With r2SCAN shifted to the HSE06 gap, we obtain for NbCa5N5 (Cm) a computed onset–gap separation (E_onset − E_gap) of 0.16 eV, a direct absorption edge (α = 10 μm⁻¹) of 2.29 eV, an absorption coefficient at 589 nm from direct transitions of 5.3 per μm and an ideal solar conversion efficiency of a 0.5 micron thick PV cell without phonon-assisted absorption of 25.6 %.
With r2SCAN shifted to the HSE06 gap, we obtain for silver(I,III) oxide (I4_1/a) a computed onset–gap separation (E_onset − E_gap) of 0.19 eV, a direct absorption edge (α = 10 μm⁻¹) of 1.18 eV, an absorption coefficient at 589 nm from direct transitions of 38 per μm and an ideal solar conversion efficiency of a 0.5 micron thick PV cell without phonon-assisted absorption of 25.8 %.
Calculations on USr2P3 (C2/m) with r2SCAN+rVV10 shifted to the HSE06 gap yield a computed onset–gap separation (E_onset − E_gap) of 0.09 eV, a direct absorption edge (α = 10 μm⁻¹) of 1.84 eV, an absorption coefficient at 589 nm from direct transitions of 33 per μm and an ideal solar conversion efficiency of a 0.5 micron thick PV cell without phonon-assisted absorption of 28.4 %.
With r2SCAN shifted to the HSE06 gap, we obtain for In2Ca8SiN4 (Ibam) a computed onset–gap separation (E_onset − E_gap) of 0.17 eV, a direct absorption edge (α = 10 μm⁻¹) of 0.79 eV, an absorption coefficient at 589 nm from direct transitions of 52 per μm and an ideal solar conversion efficiency of a 0.5 micron thick PV cell without phonon-assisted absorption of 10.7 %.
With r2SCAN+U shifted to the HSE06 gap, we obtain for U6O11 (Cm) a computed onset–gap separation (E_onset − E_gap) of 0.08 eV, a direct absorption edge (α = 10 μm⁻¹) of 0.71 eV, an absorption coefficient at 589 nm from direct transitions of 16 per μm and an ideal solar conversion efficiency of a 0.5 micron thick PV cell without phonon-assisted absorption of 19.9 %.
Calculations on Na4AgVCl8 (Cmmm) with r2SCAN+U+rVV10 shifted to the HSE06 gap yield a computed onset–gap separation (E_onset − E_gap) of 0.04 eV, a direct absorption edge (α = 10 μm⁻¹) of 2.35 eV, an absorption coefficient at 589 nm from direct transitions of 0.00 per μm and an ideal solar conversion efficiency of a 0.5 micron thick PV cell without phonon-assisted absorption of 10.7 %.
Calculations on C5H5N5O5 (C2/c) with r2SCAN+rVV10 shifted to the HSE06 gap yield a computed onset–gap separation (E_onset − E_gap) of 0.07 eV, an absorption coefficient at 589 nm from direct transitions of 0.00 per μm and an ideal solar conversion efficiency of a 0.5 micron thick PV cell without phonon-assisted absorption of 15.3 %.
Calculations on plutonium tetrachloride (Cmmm) with r2SCAN+rVV10 shifted to the HSE06 gap yield a computed onset–gap separation (E_onset − E_gap) of 0.25 eV, a direct absorption edge (α = 10 μm⁻¹) of 2.80 eV, an absorption coefficient at 589 nm from direct transitions of 0.00 per μm and an ideal solar conversion efficiency of a 0.5 micron thick PV cell without phonon-assisted absorption of 8.0 %.
Calculations on Ba2Cd2O2TeS (P3m1) with r2SCAN+rVV10 shifted to the HSE06 gap yield a computed onset–gap separation (E_onset − E_gap) of 1.26 eV, a direct absorption edge (α = 10 μm⁻¹) of 3.15 eV, an absorption coefficient at 589 nm from direct transitions of 0.18 per μm and an ideal solar conversion efficiency of a 0.5 micron thick PV cell without phonon-assisted absorption of 9.3 %.
With r2SCAN+rVV10 shifted to the HSE06 gap, we obtain for UBi2Ag2S6 (C2/m) a computed onset–gap separation (E_onset − E_gap) of 0.11 eV, a direct absorption edge (α = 10 μm⁻¹) of 2.56 eV, an absorption coefficient at 589 nm from direct transitions of 0.13 per μm and an ideal solar conversion efficiency of a 0.5 micron thick PV cell without phonon-assisted absorption of 19.7 %.
Calculations on SnSeS (C2/m) with r2SCAN+rVV10 shifted to the HSE06 gap yield a computed onset–gap separation (E_onset − E_gap) of 0.78 eV, a direct absorption edge (α = 10 μm⁻¹) of 3.03 eV, an absorption coefficient at 589 nm from direct transitions of 1.4 per μm and an ideal solar conversion efficiency of a 0.5 micron thick PV cell without phonon-assisted absorption of 14.7 %.
With r2SCAN shifted to the HSE06 gap, we obtain for ordered Rb1.5K0.5TlH3 (P-3m1) a computed onset–gap separation (E_onset − E_gap) of 0.51 eV, a direct absorption edge (α = 10 μm⁻¹) of 3.01 eV, an absorption coefficient at 589 nm from direct transitions of 0.00 per μm and an ideal solar conversion efficiency of a 0.5 micron thick PV cell without phonon-assisted absorption of 5.0 %.